When FeAl (P4/mmm, no. 123) is calculated with r²SCAN, the E_hull is 45 meV per atom, the cohesive energy (E_coh) is 4.33 eV atom⁻¹, the D(E_F) is 0.50 per eV per atom, the Sommerfeld constant without mass enhancement is 2.36 mJ/(mol K²) and the crystallographic density D_x is 5.45 g/cm^3. In experiments on FeAl (Pm-3m), the density is 5.56 g/cm³. We ran r²SCAN on CaCu4Au (F-43m, no. 216) and found that its E_hull is 77 meV per atom, its cohesive energy (E_coh) is 3.72 eV atom⁻¹, its D(E_F) is 0.45 per eV per atom, its Sommerfeld constant without mass enhancement is 6.36 mJ/(mol K²), its crystallographic density D_x is 9.18 g/cm^3 and its formation energy E_f calculated with spin–orbit coupling (SOC) is -0.210 eV atom⁻¹. When Mg2ZrAu3 (P4/mmm, no. 123) is calculated with r²SCAN, the E_hull is 33 meV per atom, the cohesive energy (E_coh) is 3.83 eV atom⁻¹, the D(E_F) is 0.42 per eV per atom, the Sommerfeld constant without mass enhancement is 5.94 mJ/(mol K²), the crystallographic density D_x is 11.07 g/cm^3 and the formation energy E_f calculated with spin–orbit coupling (SOC) is -0.614 eV atom⁻¹. We ran r²SCAN on Ca3Ir4Si4 (Immm, no. 71) and found that its E_hull is 75 meV per atom, its cohesive energy (E_coh) is 5.75 eV atom⁻¹, its D(E_F) is 0.36 per eV per atom, its Sommerfeld constant without mass enhancement is 9.3 mJ/(mol K²), its crystallographic density D_x is 8.17 g/cm^3 and its formation energy E_f calculated with spin–orbit coupling (SOC) is -0.875 eV atom⁻¹.